DFT results

Task: estimate the r²SCAN result for Y18O18(CN2)6Te2Se (P-31m).
Answer: compression modulus 122 GPa

Q: What does r²SCAN give for MgInSn3 (Ama2)?
A: The Fermi-level DOS including spin-orbit effects is 0.35 per eV per atom.

Task: estimate the PET-OMAD-S (machine-learned potential) result for Mg2HfZn3 (P4/mmm).
Answer: C44 65.35 GPa, VRH Poisson's ratio 0.262, longitudinal sound velocity v_l (polycrystalline) 4.223 km/s, polycrystalline transverse sound velocity 2.398 km/s and θ_D from elastic constants 308.4 K

Task: estimate the r²SCAN result for SrY2AgAu2In3 (Amm2).
Answer: nearest-neighbour Ag–In distance 2.81 angstrom, nearest-neighbour Au–In distance 2.87 angstrom, nearest-neighbour Y–Au distance 3.06 angstrom and nearest-neighbour Sr–Au distance 3.19 angstrom